Computed values

r2SCAN+rVV10 run on Bi1 Cs1 H1 In1 (P3m1) finished: m* of holes parallel to the (001) plane = 0.28 m_e, m*h,∥c = 7.4 m_e
HSE run on Bi6 Ca4 O13 (Amm2) finished: electronic dielectric constant = 4.72, optical refractive index = 2.17, double refraction = 0.197, below-gap reflectance = 0.137, clamped-ion polarisability = 49.5 Å³ per formula unit
r2SCAN+U run on ZnMn2SnO6 (R3), at 600 K finished: median mean free path of heat carriers = 19 nm, median group velocity of heat-carrying phonons = 3.4 km s⁻¹, median τ of heat-carrying phonons = 4.3 ps
r²SCAN run on MgOs2O6 (P42/mnm) finished: cohesive energy with SOC = 5.40 eV/atom
r²SCAN run on wurtz-stannite Cu2CdSiS4, neutral vacancy on the S sublattice, under S-rich growth conditions, 2a site at x = 0, y = 0.71, z = 0.34 finished: formation enthalpy = 2.78 eV
r2SCAN with HSE06's shift run on melt-quenched amorphous aluminum hafnium oxynitride (Hf/(Al+Hf) = 0.47, N/(N+O) = 0.42) (remark: a learned potential made the glass) finished: theoretical Tauc gap = 3.85 eV, refractive index at 633 nm = 2.161
r2SCAN with HSE06 band edges run on Ca on ZnS(001) (remark: this method failed a lab check: a barrier's change between two contacts on one III–V crystal; this method failed a lab check: a barrier's change between two nitrides or other such compounds on Si or Ge) finished: ΦBp = 2.40 eV
HSE run on As3 La1 Zn3 (Pnma), Zr at the La position (remark: further charges may be stable) finished: donor level (+/0) above Ev = 0.44 eV, donor level (+/0) below Ec = 0.00 eV
r²SCAN run on Au13 Pd2 (P-1) finished: average Bader volume of Pd = 15.5 Å^3, average Bader volume of Au = 17.4 Å^3
r²SCAN run on O2 Pr2 Te1 (I4/mmm), at T = 600 K finished: lattice thermal conductivity = 3.4 W m⁻¹ K⁻¹, isotope-pure lattice thermal conductivity (LTC) = 3.4 W m⁻¹ K⁻¹, κL at 100 nm grain size = 2.9 W m⁻¹ K⁻¹, phonon thermal diffusivity = 1.9 mm²/s, constant-volume heat capacity = 1.82 MJ/(m³ K), heat-capacity-weighted anharmonic linewidth-to-frequency ratio in percent = 3.0
r²SCAN run on In3Ga2As2P3 (R3m) finished: lowest zone-center optical phonon frequency (negative if imaginary) = 37.31 1/cm
r²SCAN run on O4 Si1 Ta1 (P3) finished: density = 5.37 g/cm3, decomposition energy ΔEd (compound minus competing phases) = 64 meV/atom, cohesive energy per atom = 6.91 eV/atom
r²SCAN run on Ga1 Rh2 (Pnma) finished: C44 = 103 GPa, C55 = 69.6 GPa, C66 = 88.7 GPa
r²SCAN run on MoSBr (F-43m) finished: electron–LO-phonon coupling constant αe = 0.242, stabilisation energy of the electron polaron = 5.3 meV, electron effective mass including polaronic renormalisation = 0.76 m_e, mean LO phonon frequency ωLO = 22 meV
r²SCAN run on Al1 Au2 La1 Si1 (P4/nmm) finished: mean atomic volume = 20.1 Å3/atom
r²SCAN run on Ca1 La2 Mg2 (Cmcm) finished: lanthanum 5d occupation number per atom = 2.8, La 5d-band center vs. EF (occupied states) = -0.94 eV, lanthanum 4f occupation number per atom = 0.1, La 4f-band center vs. EF (occupied states) = -0.56 eV
r²SCAN run on As1 K1 Zn1(11-24) slab (P6_3/mmc) finished: E_surf = 0.47 J/m^2
r²SCAN run on C1 Ga1 Sb1 Sc4 (Cmcm) finished: free-carrier plasma frequency = 1.08 eV, rms Fermi velocity ⟨v_F²⟩^(1/2) = 3.26 ×10⁵ m/s, ρ0λ product = 146 ×10⁻¹⁶ Ω m², smallest intraband plasma frequency = 0.82 eV, maximum Drude plasma frequency = 1.45 eV, resistivity × MFP along the best axis = 92.5 ×10⁻¹⁶ Ω m²
r2SCAN+rVV10 with HSE06 band edges run on PtTe contact to ML MoS2 (remark: this method failed a lab check: a barrier's change between two contacts, against spectra) finished: ΦBn = 0.744 eV, ΦBp = 1.33 eV
PBEsol+DMFT run on As1 Ba1 Ga1 Rh2 (I4mm) finished: largest paramagnetic-state d-shell local moment at long times = 0.038 Bohr magnetons, maximum instantaneous local moment of a d shell = 1.172 Bohr magnetons, ratio of the quasiparticle effective mass to the band mass = 1.069
r²SCAN run on a-HfO2 with a largely disordered Zr3Cr overlayer, with 4.5 O/nm² at the interface (remark: a learned potential made the glass; this method failed its lab check) finished: eWF = 3.572 eV
r2SCAN+SOC run on As2 Ba1 Mg2 O8 (R-3), holes finished: 600 K Seebeck coefficient when doped to 1e+18 carriers per cubic centimeter = 788 μV K⁻¹, 600 K Seebeck coefficient when doped to 1e+19 carriers per cubic centimeter = 590 μV K⁻¹, 600 K Seebeck coefficient when doped to 1e+20 carriers per cubic centimeter = 393 μV K⁻¹, 600 K Seebeck coefficient when doped to 1e+21 carriers per cubic centimeter = 203 μV K⁻¹
r2SCAN+rVV10 run on HoAl3Cl12 (P3112) finished: me*[001] = 27 m_e
rVV10 run on C16H8N2 (P-1), pressure: 2 GPa finished: lowest zone-center optical phonon frequency (negative if imaginary) = 74.31 1/cm
r2SCAN+rVV10 run on Bi2 Cl1 Cr1 Se4 (C2/m) finished: selenium 4p band centre (filled states only, valence band top at zero) = -2.56 eV, chlorine 3p occupation number per atom = 5.6, chlorine 3p band centre (filled states only, valence band top at zero) = -2.67 eV
r²SCAN run on full-Heusler Ni2NbGa finished: interband ε2 at 3 eV = 24, interband ε2 at 5 eV = 8.3
r2SCAN+rVV10 run on chalcopyrite LiInTe2 finished: Vzz at the Li nucleus = 0.022 ×10²¹ V/m², η of the EFG at Li = 0.00, Li NQCC (absolute value) = 0.022 MHz, highest nuclear quadrupole resonance frequency of lithium = 0.011 MHz, Vzz at the In nucleus = 0.37 ×10²¹ V/m², η of the EFG at In = 0.00
MVS run on Hf2 In1 Mg1 (P4/mmm) finished: average DOS within approximately ±0.4 eV of the Fermi level = 0.752 states/eV per atom
r2SCAN+rVV10 run on La1 Rb1 S4 Sn1 (P2_1/m) finished: energy offset between the first and second valence bands = 0.26 eV
GGA-PBEsol run on Hf3CN2 (Immm) finished: ΘD (elastic) = 538.2 K
r2SCAN+rVV10 run on C12H8AgN3O5 (P-1) finished: electron m* at 28° relative to [1−1−1] = 1.2 m_e, electron m* at 21° relative to [111] = 3.0 m_e
GGA-PBEsol run on Ag3 Au1 Cu2 Sn2 (Amm2) finished: unit-cell edge length a = 4.609 Å, lattice constant b = 5.997 Å, c lattice constant = 9.802 Å, density = 10.85 g/cm3, mean distance to the closest neighbouring atom = 2.762 Å